Simulation summary

CaLaCo2Si4 (Amm2) by PET-OMat-S (machine-learned potential) (remark: without LO-TO splitting) => highest zone-center phonon 374 cm⁻¹
amorphous SiO<sub>2</sub>/predominantly crystalline HfO<sub>2</sub> with an oxide layer of 50% tantalum and 50% yttrium by r²SCAN (remark: a learned potential made the glass) => threshold shift -0.255 V, added thickness 2.939 Å, energy per cation from its crystalline oxide -0.049 eV
Br5 Pb2 Rb1 (I4/mcm) by r2SCAN+rVV10 => energy above hull 0.0 meV/atom, cohesive energy 3.13 eV/atom, density 5.88 g/cm³, formation energy with spin-orbit coupling -1.253 eV/atom
Mg1 O4 Sb2 (P4<sub>2</sub>/mbc), at 600 K by r²SCAN => lattice thermal conductivity within one 100 nm grain (a) 1.6 W/(m K), lattice thermal conductivity within one 100 nm grain (b) 1.6 W/(m K), lattice thermal conductivity within one 100 nm grain (c) 2.5 W/(m K)
gallium(III) phosphide (P6<sub>3</sub>/mmc) by MS-B86bl => density of states within about 0.2 eV of the Fermi level 0.345 states/eV per atom, mean Fermi velocity 7.619 10⁵ m/s, energy relative to the zinc blende structure 485.2 meV/atom
Ag1 Cu2 Ge1 Se4 (I-42m) by r²SCAN => mean interband ε2 from 800 to 2500 nm 6.4
I2 Na2 Rb2 S1 (I4/mmm) by r2SCAN+rVV10 => mean Bader charge (Rb) 0.81 e, mean Bader charge (Na) 0.85 e, mean Bader charge (S) -1.58 e, mean Bader charge (I) -0.86 e
lanthanum disilicate (P1), V<sub>O</sub><sup>0</sup>, site 1a at 0.32 0.82 0.27, O-rich by r²SCAN => formation energy 6.09 eV
La4Pt3Au (Pmm2), neutral Au-on-La antisite (next to 7 Pt), 32-atom cell by r2SCAN+SOC => density of states within about 0.4 eV of the Fermi level 0.676 states/eV per atom
(103) Fe4 Mn4 Ti3 Zr1 surface (P-4m2) by r²SCAN => surface energy 2.26 J/m²
Al1 As1 Hf4 N2 (P-6m2) by r²SCAN => phonon-limited resistivity at 300 K 37.6 μΩ cm
Au3 Mo1 V12 (Pmmm) by r²SCAN => resistivity times mean free path along worst axis 27.5 ×10⁻¹⁶ Ω m²